Simulation summary

Q: What does r2SCAN and r2SCAN+rVV10 give for K<sub>3</sub>TaSe<sub>4</sub> (Pnma)?
A: The highest LO frequency of the IR-active modes is 302 cm-1.

Task: estimate the DFT (r2SCAN) result for SrCuSF (P4/nmm).
Answer: highest LO frequency of the IR-active modes 400 cm-1

Task: estimate the r2SCAN+U+rVV10 and HSE06 result for Ni(NO<sub>3</sub>)<sub>2</sub>·2H<sub>2</sub>O (P2<sub>1</sub>/c).
Answer: highest LO frequency of the IR-active modes 3681 cm-1

Q: What does r2SCAN and r2SCAN+rVV10 give for BeSb<sub>2</sub> (C2/c)?
A: The highest LO frequency of the IR-active modes is 534 cm-1.